Simulation summary

chalcopyrite AgAlTe2 by GGA-PBE => cell volume V (Z = 4) 502.9 Å³
Zr9Pt11 in No. 87 by r²SCAN => cell volume V (Z = 2) 741.2 Å³